Computed values

Within r2SCAN meta-GGA, copper ruthenium oxide (CuRu3O12) (R3c, No. 161) is found to have a volume of 18 Å3/atom. MgSb4Se7 (P-3m1, No. 164) was studied in r2SCAN+rVV10, where its me* equals 0.23 m_e. the V-Mn-Al compound V2MnAl (Immm, No. 71) was studied in r2SCAN meta-GGA, where its CIELAB lightness L* equals 79, its color coordinate a* equals -1, its b* (CIELAB color) equals 0.00 and its C* (CIELAB color) equals 1. Within r2SCAN+rVV10 shifted to the HSE06 gap, C6H18Cl4P2Si (P21/c, No. 14) is found to have a static index of refraction (electronic only) of 1.73, a clamped-ion dielectric permittivity ε(∞) of 3.01, a real part of the complex refractive index at 589 nm of 1.76, a zero-frequency electronic birefringence Δn(0) of 0.017, a Δn(589 nm) of 0.017 and an Abbe no. of 43. Ca5P3H (P63/mcm, No. 193) was studied in r2SCAN meta-GGA, where its convex hull distance ΔE_hull equals 0.0 meV atom⁻¹, its cohesive energy equals 3.81 eV atom⁻¹ and its crystallographic density Dx equals 2.53 g/cc. Within r2SCAN + SOC, the Ti-Cr-Co compound TiCrCo (Amm2, No. 38) is found to have a total spin magnetisation (μ₀M_spin) of 0.19 T. the Sc-Rh-Ga compound ScRhGa2 (Cmcm, No. 63) was studied in r2SCAN meta-GGA, where its C44 equals 58.8 GPa, its C55 equals 75.8 GPa and its C66 equals 6.3 GPa. PtSn on GaN(000-1) was studied in r2SCAN with HSE06 band edges (remark: this method failed its lab check), where its n-type Schottky barrier height equals 1.98 eV and its p-type Schottky barrier height equals 1.17 eV. Within r2SCAN meta-GGA, sodium yttrium fluoride (Na2YF6) (P-62m, No. 189) is found to have a Vzz(Na) of 0.88 ×10²¹ V/m², an asymmetry parameter of the electric field gradient at Na of 0.00, an absolute value of the nuclear quadrupole coupling constant of sodium of 2.22 MHz, a highest-frequency Na NQR line of 1.11 MHz, a Vzz(Y) of -1.10 ×10²¹ V/m² and an asymmetry parameter of the electric field gradient at Y of 0.00. Within r2SCAN meta-GGA, thallium yttrium plutonium oxide (TlY2PuO8) (Cmmm, No. 65) is found to have a formation enthalpy of -2.6 eV atom⁻¹. Ce2Ge3O9 (P-1, No. 2) was studied in r2SCAN+U, where its modulus of rigidity equals 66.4 GPa, its elastic modulus (E) equals 173 GPa, its Poisson's ratio ν equals 0.31, its crystallographic density Dx equals 6.16 g/cc, its bulk modulus B equals 144 GPa and its universal anisotropy factor AU equals 0.32. Zr vacancy in Zr2Pt2GaSb (I-42d) (in the growth that favours it most) was studied in r2SCAN with HSE06 band edges, where its defect formation energy ΔHD,q (q = -2, EF = EV) equals 4.35 eV, its defect formation energy ΔHD,q (q = -3, EF = EV) equals 5.13 eV and its defect formation energy ΔHD,q (q = -4, EF = EV) equals 6.08 eV. YRuPd2B (P4/mmm) was studied in r2SCAN meta-GGA, where its absolute value of the nuclear quadrupole coupling constant of boron equals 0.446 MHz and its highest-frequency B NQR line equals 0.223 MHz. Within r2SCAN+rVV10, cesium bismuth zinc selenide (Cs2Bi2ZnSe5) (Pnma, No. 62) is found to have a number of electrons in occupied 5p states per Cs atom of 6.0, a VBM-referenced center of mass of the occupied Cs 5p partial DOS of -8.14 eV, a number of electrons in occupied 6s states per Bi atom of 2.0, a VBM-referenced center of mass of the occupied Bi 6s partial DOS of -9.88 eV, a number of electrons in occupied 6p states per Bi atom of 2.3 and a number of electrons in occupied 3d states per Zn atom of 10. Within HSE06 + SOC, electrons in Ca5SnTe6 (C2/m) is found to have a Seebeck coefficient α for a doping density of 1e+18/cm³ at room temperature of -484 μV K⁻¹, a Seebeck coefficient α for a doping density of 1e+19/cm³ at room temperature of -289 μV K⁻¹, a Seebeck coefficient α for a doping density of 1e+20/cm³ at room temperature of -116 μV K⁻¹ and a Seebeck coefficient α for a doping density of 1e+21/cm³ at room temperature of -25 μV K⁻¹. tungsten molybdenum oxide (W3MoO12) (I4mm, No. 107) was studied in LAK (remark: doubtful), where its absorption index k at 589 nm equals 0.460. Within HSE06 hybrid DFT, Li3Cl2At (Imm2) (remark: doubtful: it includes the strain energy of another functional's geometry) is found to have a formation enthalpy of -1.8 eV atom⁻¹. Within HSE06 hybrid DFT, LiAl2SbO6 (R3, No. 146) is found to have a theoretical electronic band gap of 5.1 eV. radium strontium iridium oxide (Ra2SrIrO6) (Fm-3m, No. 225) was studied in r2SCAN meta-GGA, where its convex hull distance ΔE_hull equals 0.0 meV atom⁻¹, its cohesive energy equals 5.16 eV atom⁻¹, its crystallographic density Dx equals 8.49 g/cc and its heat of formation with spin-orbit effects included equals -2.273 eV atom⁻¹. BaLaAs2S6 (P21/c, No. 14) was studied in r2SCAN+rVV10, where its C44 equals 22.7 GPa, its C55 equals 25.7 GPa, its C66 equals 16.5 GPa, its C15 equals 7.7 GPa, its C25 equals 2.2 GPa and its C35 equals 5.8 GPa. La2Pd4GeSb3 (P-4m2) was studied in r2SCAN meta-GGA, where its DOS at EF equals 0.41 per eV per atom. Within r2SCAN+rVV10, RbAgPuTe2S (P21/m) is found to have a NN Pu–S separation of 2.72 Å, a NN Ag–Te separation of 2.82 Å and a NN Rb–S separation of 3.40 Å. barium phosphide (Ba5P4) (Pnma, No. 62) was studied in r2SCAN+rVV10, where its electron effective mass along [100] equals 1.7 m_e, its electron mass parallel to the c-axis equals 2.9 m_e and its electron effective mass along the b axis equals 10 m_e. Within r2SCAN meta-GGA, Tl2Ga2S3Te (Pm, No. 6) is found to have a volume of 26 Å3/atom.